| crystal | space group | functional | remark | result |
|---|---|---|---|---|
| tetragonal cesium niobate (CsNbO3) | P4mm | WC | - | cell volume (Z = 1) 87.86 Å³; volume per atom 17.57 Å³ |
| triclinic Sr2CdZn3O6 | P1 | DFT-r2SCAN | - | conventional cell volume 179.6 Å³; number of atoms in the cell 12 |
| orthorhombic Ag5BS4 | Pmmn | DFT-r2SCAN | - | conventional cell volume 369.6 Å³; number of formula units Z 2 |
| tetragonal La4Ru4Si3Ge | I4mm | DFT-PBEsol | - | conventional cell volume (24 atoms) 502.5 Å³; volume per atom 20.94 Å³ |
| rhombohedral RbMnCl4 | R-3 | r2SCAN+U | - | cell volume (hexagonal axes, Z = 9) 1524 Å³ |
| tetragonal scandium oxide (Sc2O3) | P-421c | DFT-r2SCAN | - | conventional cell volume 285.5 Å³; number of atoms in the cell 20 |
| LaZn | Pm-3m | DFT (LDA) | - | volume of the conventional unit cell 48.27 Å³; number of atoms in the cell 2 |
| TaTe4 | P4/mcc | PET-OMat-S (machine-learned potential) | - | unit cell volume 299.9 Å³; number of formula units Z 2 |
| monoclinic CdNbO3F | P21/m | DFT-r2SCAN | - | volume of the unit cell 165.5 Å³; number of atoms in the cell 12 |
| orthorhombic Nb3Ir5 | Amm2 | DFT-PBEsol | - | unit-cell volume (16 atoms) 241.7 Å³ |
| tetragonal MgCdTe2 | P4/mmm | PET-OMAD-S (machine-learned potential) | - | unit cell volume 105.5 Å³; number of atoms in the cell 4 |
| rhombohedral Sb2Se2Te | R3m | PET-OMAD-S+D3(BJ) (machine-learned potential) | - | volume of the unit cell (hexagonal axes, Z = 3) 395.4 Å³ |
| monoclinic Sb4Se5S | P21/m | r2SCAN+rVV10 | - | unit cell volume 548.2 Å³; number of formula units Z 2 |
| rhombohedral Sc2Si | R-3 | DFT-r2SCAN | - | unit-cell volume (hexagonal axes, 216 atoms) 4393 Å³; volume per atom 20.34 Å³ |
| cubic iridium triarsenide (IrAs3) | Im-3 | LAK | - | volume of the unit cell 637.4 Å³; number of atoms in the cell 32; volume per atom 19.92 Å³ |
| monoclinic Ba2PtIn3 | Cm | DFT-PBEsol | - | unit cell volume 345.6 Å³; number of formula units Z 2; volume per atom 28.80 Å³ |
| beta′-AgZn | Pm-3m | DFT-PBEsol | - | volume of the unit cell (Z = 1) 30.30 Å³ |
| orthorhombic Ta6MoCo5 | Immm | DFT-PBEsol | not the ground state | volume of the conventional unit cell 346.0 Å³; number of atoms in the cell 24 |
| orthorhombic GaAlB2As4 | Amm2 | DFT-PBEsol | - | unit cell volume (16 atoms) 285.8 Å³ |
| rhombohedral ScGaIn2O6 | R3 | MACE-MPA-0 (machine-learned potential) | - | unit cell volume (hexagonal axes, Z = 3) 360.6 Å³ |
| rhombohedral RaPdI6 | R-3m | DFT-PBEsol | - | unit cell volume (hexagonal axes, 24 atoms) 889.7 Å³ |
| monoclinic GeSi2O6 | C2 | DFT-PBE | - | cell volume V 240.8 Å³; number of formula units Z 2; volume per atom 13.38 Å³ |
| tetragonal tungsten digermanide (WGe2) | I4/mmm | PET-OMAD-S (machine-learned potential) | - | cell volume V (6 atoms) 89.42 Å³; volume per atom 14.90 Å³ |
| TiPd4Zn3 | P21 | DFT-r2SCAN | - | conventional cell volume 230.9 Å³; number of formula units Z 2; volume per atom 14.43 Å³ |